| Formula | Symmetry | Theory | Result |
|---|---|---|---|
| Sc$_{4}$AsTe$_{3}$ | I4/mmm | r²SCAN | electrons per atom (filled shells, Sc 3d) 1.9; band centre from the Fermi level (filled shells, Sc 3d) -2.85 eV; electrons per atom (filled shells, As 4s) 1.6; band centre from the Fermi level (filled shells, As 4s) -11.51 eV; electrons per atom (filled shells, As 4p) 4.1; band centre from the Fermi level (filled shells, As 4p) -3.39 eV |
| TlBaO$_{2}$Br | Cmcm | r²SCAN | electrons per atom (filled shells, Tl 6s) 1.1; band centre from the valence band top (filled shells, Tl 6s) -5.05 eV; electrons per atom (filled shells, Tl 6p) 0.8; band centre from the valence band top (filled shells, Tl 6p) -2.68 eV; electrons per atom (filled shells, Ba 5p) 5.9; band centre from the valence band top (filled shells, Ba 5p) -10.73 eV |